## In2GaAs3 in I-4m2, no. 119, calculated at 300 K
r2SCAN+rVV10 results
median free path ℓ of the phonons that carry heat: 230 nm
v_median of heat-carrying phonons: 2.2 km s⁻¹
median relaxation time of heat-carrying phonons: 93 ps

## CsV(SO4)2 in P-3, at 600 K
r2SCAN+U results
median free path ℓ of the phonons that carry heat: 2.1 nm
v_median of heat-carrying phonons: 2.5 km s⁻¹